First-principles data

We ran r²SCAN on SnMoO4 (space group I41md) and found that its mean on-site force constant Φii of Sn is 383 N/m, its mean on-site force constant Φii of Mo is 400 N/m and its mean on-site force constant Φii of O is 209 N/m.

When MgHgZn2Se4 (space group I-42m) is calculated with r2SCAN+rVV10, the mean on-site force constant Φii of Mg is 104 N/m, the mean on-site force constant Φii of Hg is 76 N/m, the mean on-site force constant Φii of Zn is 94 N/m and the mean on-site force constant Φii of Se is 127 N/m.

When CsLuS2 (space group R-3m, #166) is calculated with r2SCAN+rVV10, the mean on-site force constant Φii of Cs is 40 N/m, the mean on-site force constant Φii of Lu is 134 N/m and the mean on-site force constant Φii of S is 101 N/m.

We ran r²SCAN on Hf2NbC3 (space group P-3m1) and found that its mean on-site force constant Φii of Hf is 290 N/m, its mean on-site force constant Φii of Nb is 224 N/m and its mean on-site force constant Φii of C is 231 N/m.

We ran r²SCAN on PbHoCuSe3 (space group Pnma) and found that its mean on-site force constant Φii of Pb is 33 N/m, its mean on-site force constant Φii of Ho is 111 N/m, its mean on-site force constant Φii of Cu is 55 N/m and its mean on-site force constant Φii of Se is 92 N/m.

We ran r²SCAN on KClF6 (space group R-3, #148) and found that its mean on-site force constant Φii of K is 26 N/m, its mean on-site force constant Φii of Cl is 580 N/m and its mean on-site force constant Φii of F is 88 N/m.

When MnGaNbO6 (space group P42nm, #102) is calculated with r2SCAN+U, the mean on-site force constant Φii of Mn is 431 N/m, the mean on-site force constant Φii of Ga is 237 N/m, the mean on-site force constant Φii of Nb is 391 N/m and the mean on-site force constant Φii of O is 231 N/m.

We ran r²SCAN on BaWO4 (space group I41/amd, #141) and found that its mean on-site force constant Φii of Ba is 102 N/m, its mean on-site force constant Φii of W is 1076 N/m and its mean on-site force constant Φii of O is 263 N/m.

When Te2SO7 (space group Pmn21, #31) is calculated with r2SCAN+rVV10, the mean on-site force constant Φii of Te is 361 N/m, the mean on-site force constant Φii of S is 1162 N/m and the mean on-site force constant Φii of O is 288 N/m.

When stannite-type CuZn2GaSe4 is calculated with r²SCAN, the mean on-site force constant Φii of Cu is 63 N/m, the mean on-site force constant Φii of Zn is 98 N/m, the mean on-site force constant Φii of Ga is 153 N/m and the mean on-site force constant Φii of Se is 144 N/m.

When LiCaAlN2 (space group P21/c, #14) is calculated with r²SCAN, the mean on-site force constant Φii of Li is 92 N/m, the mean on-site force constant Φii of Ca is 147 N/m, the mean on-site force constant Φii of Al is 327 N/m and the mean on-site force constant Φii of N is 216 N/m.

When Hg2CdTe2S (space group Cmc21) is calculated with r2SCAN+rVV10, the mean on-site force constant Φii of Hg is 63 N/m, the mean on-site force constant Φii of Cd is 82 N/m, the mean on-site force constant Φii of Te is 105 N/m and the mean on-site force constant Φii of S is 112 N/m.

When double perovskite NaLa2IrO6 is calculated with r²SCAN, the mean on-site force constant Φii of Na is 97 N/m, the mean on-site force constant Φii of La is 159 N/m, the mean on-site force constant Φii of Ir is 665 N/m and the mean on-site force constant Φii of O is 171 N/m.

When Ba5Bi3O (space group I4/mcm, #140) is calculated with r2SCAN+rVV10, the mean on-site force constant Φii of Ba is 59 N/m, the mean on-site force constant Φii of Bi is 49 N/m and the mean on-site force constant Φii of O is 80 N/m.

When AgIn2AsS2 (space group I-4m2, #119) is calculated with r2SCAN+rVV10, the mean on-site force constant Φii of Ag is 46 N/m, the mean on-site force constant Φii of In is 141 N/m, the mean on-site force constant Φii of As is 171 N/m and the mean on-site force constant Φii of S is 119 N/m.

When Cd2Br3F (space group C2/m) is calculated with r2SCAN+rVV10, the mean on-site force constant Φii of Cd is 98 N/m, the mean on-site force constant Φii of Br is 65 N/m and the mean on-site force constant Φii of F is 73 N/m.

When Fe3Ge2O8 (space group P21/c, #14) is calculated with r2SCAN+U, the mean on-site force constant Φii of Fe is 215 N/m, the mean on-site force constant Φii of Ge is 550 N/m and the mean on-site force constant Φii of O is 245 N/m.

We ran r²SCAN on chalcopyrite BeSnAs2 (space group I-42d) and found that its mean on-site force constant Φii of Be is 116 N/m, its mean on-site force constant Φii of Sn is 177 N/m and its mean on-site force constant Φii of As is 163 N/m.

We ran r2SCAN+rVV10 on CsAg2I3 (space group Pnma) and found that its mean on-site force constant Φii of Cs is 20 N/m, its mean on-site force constant Φii of Ag is 41 N/m and its mean on-site force constant Φii of I is 50 N/m.

We ran r2SCAN+U+rVV10 on KFeBr3 (space group Pnma, #62) and found that its mean on-site force constant Φii of K is 28 N/m, its mean on-site force constant Φii of Fe is 80 N/m and its mean on-site force constant Φii of Br is 59 N/m.

We ran r²SCAN on Ag(O2)F (space group C2221, #20) and found that its mean on-site force constant Φii of Ag is 84 N/m, its mean on-site force constant Φii of O is 319 N/m and its mean on-site force constant Φii of F is 60 N/m.

When BaSb2B4O12 (space group C2/c, #15) is calculated with r²SCAN, the mean on-site force constant Φii of Ba is 67 N/m, the mean on-site force constant Φii of Sb is 635 N/m, the mean on-site force constant Φii of B is 637 N/m and the mean on-site force constant Φii of O is 364 N/m.

When Ba5(AsO4)3Cl (space group P63/m, #176) is calculated with r²SCAN, the mean on-site force constant Φii of Ba is 96 N/m, the mean on-site force constant Φii of As is 793 N/m, the mean on-site force constant Φii of O is 230 N/m and the mean on-site force constant Φii of Cl is 46 N/m.

When B1 YAs is calculated with r²SCAN, the mean on-site force constant Φii of Y is 117 N/m and the mean on-site force constant Φii of As is 120 N/m.